[r2SCAN] Ga2SrGe2 (space group P-3m1, No. 164): net magnetic moment μ = 0.00 Bohr magnetons per atom
[r2SCAN] LaPt2Be (space group P6222): net magnetic moment μ = 0.00 Bohr magnetons per atom
[r2SCAN] NiZr2N2 (space group I4/mmm): net magnetic moment μ = 0.00 Bohr magnetons per atom
[r2SCAN+rVV10] Hg4BiSe2Cl5 (space group P2_1/c, No. 14): net magnetic moment μ = 0.00 Bohr magnetons per atom
[r2SCAN] Na2S2O7 (space group C2): net magnetic moment μ = 0.00 Bohr magnetons per atom
[r2SCAN+rVV10] ZnNi2Th4Y2 (space group Immm, No. 71) (remark: the magnetic order is undecided): net magnetic moment μ = 0.17 Bohr magnetons per atom
[r2SCAN] CuYS2 (space group P2_12_12_1, No. 19): net magnetic moment μ = 0.00 Bohr magnetons per atom
[HSEsol] CsScSn2Te6 (space group P1): net magnetic moment μ = 0.00 Bohr magnetons per atom